Computed values

When Hf3GeO8 [Pmmm] is calculated with DFT (r2SCAN), the unit cell volume is 141.9 Å³, the number of formula units Z is 1 and the volume per atom is 11.83 Å³.
When W3MoS4Te4 [Cm, monoclinic] is calculated with optB88-vdW, the unit cell volume is 564.8 Å³ and the number of formula units Z is 2.
When InTlBi2 [P3m1, trigonal] is calculated with SevenNet-l3i5 (machine-learned potential), the conventional cell volume (Z = 1) is 170.1 Å³ and the volume per atom is 42.51 Å³.
We ran hybrid DFT (HSE06) on WPdPt [Cmcm] and found that its volume of the unit cell (12 atoms) is 178.1 Å³.
We ran DFT (r2SCAN) on Li8CdSn4Te3S10 [C2, monoclinic] and found that its unit cell volume (52 atoms) is 1275 Å³ and its volume per atom is 24.52 Å³.
We ran r2SCAN+rVV10 on Cu3MoAs2 [P-4m2] and found that its conventional cell volume is 86.80 Å³ and its number of atoms in the cell is 6.
When Ta4As5P3 [P1, triclinic] is calculated with HISS, the volume of the conventional unit cell is 202.2 Å³, the number of formula units Z is 1 and the volume per atom is 16.85 Å³.
We ran PET-OMat-S (machine-learned potential) on GeSi2C2Sn [I-4m2] and found that its unit cell volume is 188.1 Å³ and its number of formula units Z is 2.
We ran r2SCANh on WMo2O6 [P4_2/mnm, tetragonal] and found that its unit cell volume is 207.5 Å³ and its number of atoms in the cell is 18.
When Be2Pb5S4Se3 [R3m, rhombohedral] is calculated with DFT-PBEsol, the cell volume (hexagonal axes) is 980.5 Å³ and the number of atoms in the cell is 42.
We ran r2SCAN+rVV10 on ordered Rb0.5Na0.5In0.5Al0.5F3 [F-43m, cubic] and found that its unit-cell volume (40 atoms) is 557.2 Å³.
We ran MACE-MPA-0+D3(BJ) (machine-learned potential) on In5GaAs3P3 [Pm, monoclinic] and found that its unit cell volume (Z = 1) is 315.1 Å³ and its volume per atom is 26.26 Å³.
We ran DFT (r2SCAN) on V4Os [I4/m, tetragonal] and found that its volume of the unit cell (10 atoms) is 132.4 Å³.
We ran EAM (force field) on AgAl [P2_13, cubic] and found that its unit cell volume is 140.3 Å³, its number of atoms in the cell is 8 and its volume per atom is 17.54 Å³.
We ran PET-MAD-S 1.6 (machine-learned potential) on In5AlAs6 [P3m1, trigonal] and found that its volume of the conventional unit cell (Z = 1) is 329.5 Å³.
We ran DFT (LDA) on RuIr [P4/mmm, tetragonal] and found that its unit cell volume is 26.97 Å³ and its number of formula units Z is 1.
We ran DFT (r2SCAN) on MgHf3N4 [Pm-3m, cubic] and found that its cell volume V is 89.92 Å³ and its number of formula units Z is 1.
We ran HSE12s on V5Pb [Cmmm, orthorhombic] and found that its unit cell volume (Z = 2) is 174.6 Å³ and its volume per atom is 14.55 Å³.
We ran DFT (LDA) on TiBi [Pm-3m, cubic] and found that its conventional cell volume is 40.55 Å³, its number of formula units Z is 1 and its volume per atom is 20.28 Å³.
We ran DFT-PBE on Li3Ge [Fm-3m, cubic] and found that its cell volume is 243.7 Å³, its number of formula units Z is 4 and its volume per atom is 15.23 Å³.
When PbSi3C2Ge2 [Cmm2, orthorhombic] is calculated with GFN1-xTB (tight binding), the cell volume V is 276.5 Å³ and the number of formula units Z is 2.
When Cm4Se7S [P1, triclinic] is calculated with DFT (r2SCAN), the volume of the conventional unit cell (12 atoms) is 287.3 Å³ and the volume per atom is 23.94 Å³.
When TiCrB [P-62m] is calculated with DFT-PBE, the unit cell volume (Z = 3) is 99.37 Å³ and the volume per atom is 11.04 Å³.
We ran HSE06+D3 on ScI3 [R-3] and found that its cell volume V (hexagonal axes, 24 atoms) is 963.3 Å³.
When Mg2ZnHgTe4 [Amm2] is calculated with DFT (r2SCAN), the cell volume V is 1049 Å³ and the number of formula units Z is 4.
When Ag2InGaTe4 [Ama2, orthorhombic] is calculated with DFT-PBE, the unit cell volume is 1077 Å³ and the number of formula units Z is 4.
We ran DFT (r2SCAN) on TiAuIn [R3m, rhombohedral] and found that its unit cell volume (hexagonal axes) is 2998 Å³ and its number of formula units Z is 48.
When strontium stannate (SrSnO3) [Imma, orthorhombic] is calculated with DFT-PBEsol, the unit cell volume is 265.8 Å³ and the number of formula units Z is 4.
We ran HSEsol on Cd31SiSe24S8 [Cm, monoclinic] and found that its unit cell volume is 3465 Å³, its number of formula units Z is 2 and its volume per atom is 27.07 Å³.
We ran DFT (r2SCAN) on Nb5Al [Cmmm, orthorhombic] and found that its unit cell volume (Z = 2) is 211.8 Å³ and its volume per atom is 17.65 Å³.
We ran r2SCAN+rVV10 on CsKCl [P4/nmm, tetragonal] and found that its unit cell volume is 309.1 Å³, its number of atoms in the cell is 6 and its volume per atom is 51.52 Å³.
When ordered HgS0.2Se0.8 [I-4m2, tetragonal] is calculated with Stillinger-Weber (force field), the unit cell volume is 550.2 Å³ and the number of atoms in the cell is 20.